PBEsol+SOC gives YRhSn [P-62m] a dimensionless electron–phonon coupling (EPC) strength λ of 0.56, a relative contribution of the three lowest phonon branches to λ of 45 %, a superconducting critical temperature Tc of 0.98 K, a Tc (anisotropic) of 2.3 K, a Tc (McMillan) of 1.2 K and an Allen-Dynes superconducting critical temperature of 1.3 K. DFT-r2SCAN predicts that CaIr2GaGe [P4/nmm] has a real permittivity ε′ at 633 nm of 0.03 and an imaginary part of the dielectric function at 633 nm of 20.